Calculated properties

When S vacancy in CuAlSeS (I212121) is calculated with r2SCAN with HSE06 band edges, the ZPL position for hole capture by a center of charge -1 is 1.93 eV, the lattice relaxation energy for hole capture by the -1 charge state is 0.23 eV, the average phonon energy for hole capture in charge state -1 is 27 meV, the lower-bound estimate of the Huang–Rhys parameter S for hole trapping in charge state -1 is 8.2, the classical hole capture barrier from the configuration coordinate diagram (initial charge -1) is 3.21 eV and the peak photon energy emitted if hole capture by the -1 charge state is radiative is 1.70 eV.

When barium chromate(V) (Ba₃Cr₂O₈) (R3̄m, no. 166) is calculated with B3LYP, the calculated smallest valence-to-conduction band separation at the same k-point is 2.38 eV.

When La4GaCBi (Cmcm) is calculated with DFT-r2SCAN, the reflectivity (450 nm) is 42 %, the reflectivity (550 nm) is 44 %, the reflectivity (633 nm) is 45 % and the reflectivity (650 nm) is 45 %.

We ran DFT-r2SCAN on intermetallic Nb₂CrFe (P4/mmm, no. 123) and found that its absorptive part ε2 of the interband dielectric function averaged from 800 to 2500 nm is 40.

We ran DFT-r2SCAN on a N interstitial (Nᵢ) in yttrium zirconium nitride YZrN₂ (R3̄m, no. 166) and found that its binding energy (BE) of one additional N atom is -2.44 eV, its effective volume of one added nitrogen atom is 14.2 Å³ and its ΔM_tot of the cell on adding one N atom is 0.00 μ_B.

When the (100) surface of BaLaMgRuO6 (I-4) (ending in half a plane of O over half a plane of O and BaLaMgRuO2) is calculated with DFT-r2SCAN, the surface energy σ is 1.30 J m-2.

When LiBa2ReN4 (P21/m) is calculated with r2SCAN shifted to the HSE06 gap, the zero-frequency electronic refractive index is 2.33, the high-frequency dielectric constant is 5.44, the n(589 nm) is 2.46, the static electronic birefringence is 0.045, the birefringence (λ = 589 nm) is 0.062 and the constringence is 13.

When an O-on-F antisite defect (OF) in yttrium oxyfluoride (YOF) (Pnma, no. 62) is calculated with DFT-HSE06, the trap level Et − Ev (−1/0) is 1.36 eV and the trap depth Ec − Et (−1/0) is 5.29 eV.